First-principles data

| Compound | Space group | Theory | Sommerfeld coefficient γ in r2SCAN [mJ/(mol K²)] |
|---|---|---|---|
| Ho2Ir2Si | C2/c | r²SCAN with the coupling to phonons | 14.11 |
| Cs2 Fr2 Se1 | R-3m, No. 166 | r²SCAN with the coupling to phonons | 8.71 |
| B5 C5 Na4 | Cm, No. 8 | r²SCAN with the coupling to phonons | 13.62 |